Within r²SCAN, LuIn2 (P6/mmm) is found to have a cell volume V (Z = 1) of 72.21 Å³.
phosphoryl nitride (PON) (R32, No. 155) was studied in PBE, where its unit cell volume (hexagonal axes) equals 939.6 Å³, its number of formula units Z equals 18 and its volume per atom equals 17.40 Å³.
Within r²SCAN, NiCo3Mn2Si3 (P6_3/mcm, No. 193) is found to have a cell volume (18 atoms) of 200.3 Å³.
Ni6Pt5PdCo2Mn2 (Fmm2, No. 42) was studied in PBEsol, where its unit cell volume (Z = 4) equals 802.8 Å³.
CuAu-ordered InGaP2 (P-4m2) was studied in PBE, where its unit-cell volume equals 94.14 Å³, its number of atoms in the cell equals 4 and its volume per atom equals 23.54 Å³.
Within LDA, SnAlNaS4 (I-4, No. 82) is found to have a unit cell volume (Z = 2) of 332.4 Å³ and a volume per atom of 23.74 Å³.
Al4Pt5Mg (P4/mmm, No. 123) was studied in PBEsol, where its conventional cell volume equals 145.8 Å³, its number of formula units Z equals 1 and its volume per atom equals 14.58 Å³.
Mg2LaSrO3F3 (Pmc2_1, No. 26) was studied in HSE06, where its cell volume (Z = 2) equals 251.8 Å³.
Within SevenNet-l3i5 (machine-learned potential), InAg4Mg3 (R-3m, No. 166) is found to have a cell volume (hexagonal axes) of 457.0 Å³ and a number of atoms in the cell of 24.
Within GFN1-xTB (tight binding), SiGe (P6_3/mmc, No. 194) is found to have a volume of the unit cell of 74.31 Å³ and a number of formula units Z of 2.
Within PBE, TiSnCa2O6 (P4/mmm, No. 123) is found to have a unit-cell volume (10 atoms) of 126.1 Å³.
Zr2WRe3 (P63/mmc) was studied in r²SCAN, where its unit cell volume equals 212.3 Å³, its number of atoms in the cell equals 12 and its volume per atom equals 17.69 Å³.